Simulation summary

| crystal | space group | functional | result |
|---|---|---|---|
| La3AsNS | P21/m | r²SCAN+rVV10 | N NQCC (absolute value) 0.634 MHz; highest NQR transition frequency for N 0.536 MHz; main component V_zz of the EFG tensor at S 0.83 ×10²¹ V/m²; (V_xx − V_yy)/V_zz at the S site 0.75; S NQCC (absolute value) 1.40 MHz; highest NQR transition frequency for S 0.760 MHz |
| RbTl2SbO4 | Cm | r²SCAN | Sb NQCC (absolute value) 66.8 MHz; highest NQR transition frequency for Sb 19.4 MHz |
| BiMgIrO6 | P-31c, trigonal | r²SCAN | Mg NQCC (absolute value) 2.06 MHz; highest NQR transition frequency for Mg 0.618 MHz; main component V_zz of the EFG tensor at O -10.1 ×10²¹ V/m²; (V_xx − V_yy)/V_zz at the O site 0.40; O NQCC (absolute value) 6.25 MHz; highest NQR transition frequency for O 1.82 MHz |
| Zn2InGaCl6 | C2/c, monoclinic | r²SCAN+rVV10 | In NQCC (absolute value) 8.09 MHz; highest NQR transition frequency for In 1.32 MHz; main component V_zz of the EFG tensor at Ga 1.22 ×10²¹ V/m²; (V_xx − V_yy)/V_zz at the Ga site 0.34; Ga NQCC (absolute value) 5.04 MHz; highest NQR transition frequency for Ga 2.57 MHz |
| Rb4KCuSb2 | R-3m, rhombohedral | r²SCAN+rVV10 | Cu NQCC (absolute value) 45.1 MHz; highest NQR transition frequency for Cu 22.6 MHz; main component V_zz of the EFG tensor at Sb 0.104 ×10²¹ V/m²; (V_xx − V_yy)/V_zz at the Sb site 0.00; Sb NQCC (absolute value) 1.36 MHz; highest NQR transition frequency for Sb 0.408 MHz |
| RbKEu2Bi2 | P4mm, tetragonal | r²SCAN+rVV10 | K NQCC (absolute value) 0.436 MHz; highest NQR transition frequency for K 0.218 MHz; main component V_zz of the EFG tensor at Eu 3.36 ×10²¹ V/m²; (V_xx − V_yy)/V_zz at the Eu site 0.03; Eu NQCC (absolute value) 73.4 MHz; highest NQR transition frequency for Eu 22.0 MHz |
| Sr2Ag15Zn2 | R-3m, rhombohedral | r²SCAN | Zn NQCC (absolute value) 0.470 MHz; highest NQR transition frequency for Zn 0.141 MHz |
| Hf3Ti2As3 | P63/mcm, hexagonal | r²SCAN | Ti NQCC (absolute value) 11.2 MHz; highest NQR transition frequency for Ti 2.39 MHz; main component V_zz of the EFG tensor at As 5.13 ×10²¹ V/m²; (V_xx − V_yy)/V_zz at the As site 0.22; As NQCC (absolute value) 38.6 MHz; highest NQR transition frequency for As 19.4 MHz |
| BaYb2Sb2 | P-3m1 | r²SCAN+rVV10 | Sb NQCC (absolute value) 21.9 MHz; highest NQR transition frequency for Sb 6.58 MHz |
| La2MoCrC3 | Cm, monoclinic | r²SCAN | Cr NQCC (absolute value) 27.3 MHz; highest NQR transition frequency for Cr 14.3 MHz |
| CaPd2Zn | R-3m, rhombohedral | r²SCAN | Pd NQCC (absolute value) 132 MHz; highest NQR transition frequency for Pd 39.7 MHz; main component V_zz of the EFG tensor at Zn 7.31 ×10²¹ V/m²; (V_xx − V_yy)/V_zz at the Zn site 0.00; Zn NQCC (absolute value) 21.6 MHz; highest NQR transition frequency for Zn 6.47 MHz |
| TaW2Mo | Imm2, orthorhombic | r²SCAN | Mo NQCC (absolute value) 0.710 MHz; highest NQR transition frequency for Mo 0.207 MHz |